Task: estimate the r2SCAN meta-GGA result for AgRhLa (Pmma).
Answer: field gradient Vzz (La) 3.52 ×10²¹ V/m², field gradient's asymmetry (La) 0.24, quadrupole coupling size (La) 17.6 MHz, highest NQR line (La) 3.74 MHz, field gradient Vzz (Rh) 5.65 ×10²¹ V/m² and field gradient's asymmetry (Rh) 0.94

Q: What does r²SCAN+rVV10 give for Bi2Au2Sr3 (C2/m)?
A: The field gradient Vzz (Bi) is 71.1 ×10²¹ V/m², the field gradient's asymmetry (Bi) is 0.64, the quadrupole coupling size (Bi) is 726 MHz and the highest NQR line (Bi) is 117 MHz.

Q: What does r²SCAN+rVV10 give for CdTl2RbCl5 (Immm)?
A: The field gradient Vzz (Cd) is 0.74 ×10²¹ V/m² and the field gradient's asymmetry (Cd) is 0.41.

Q: What does r2SCAN meta-GGA give for V2Ti3B6 (Cmmm)?
A: The field gradient Vzz (V) is 2.31 ×10²¹ V/m², the field gradient's asymmetry (V) is 0.17, the quadrupole coupling size (V) is 2.90 MHz and the highest NQR line (V) is 0.619 MHz.

Q: What does r2SCAN meta-GGA give for PdIrLaGe2 (P4/nmm)?
A: The field gradient Vzz (La) is 1.16 ×10²¹ V/m², the field gradient's asymmetry (La) is 0.00, the quadrupole coupling size (La) is 5.76 MHz, the highest NQR line (La) is 1.23 MHz, the field gradient Vzz (Pd) is -1.63 ×10²¹ V/m² and the field gradient's asymmetry (Pd) is 0.00.

Task: estimate the r2SCAN meta-GGA result for Zr2Co2Si (C2/c).
Answer: field gradient Vzz (Zr) 5.51 ×10²¹ V/m², field gradient's asymmetry (Zr) 0.69, quadrupole coupling size (Zr) 23.5 MHz, highest NQR line (Zr) 6.54 MHz, field gradient Vzz (Co) 2.60 ×10²¹ V/m² and field gradient's asymmetry (Co) 0.32

Task: estimate the r2SCAN meta-GGA result for Hf2CN (R-3m).
Answer: field gradient Vzz (N) -0.48 ×10²¹ V/m², field gradient's asymmetry (N) 0.00, quadrupole coupling size (N) 0.235 MHz and highest NQR line (N) 0.176 MHz

Q: What does r2SCAN meta-GGA give for CoLa5Si2 (Pbam)?
A: The field gradient Vzz (Co) is 13.6 ×10²¹ V/m², the field gradient's asymmetry (Co) is 0.10, the quadrupole coupling size (Co) is 138 MHz, the highest NQR line (Co) is 29.6 MHz, the field gradient Vzz (Si) is 1.21 ×10²¹ V/m² and the field gradient's asymmetry (Si) is 0.70.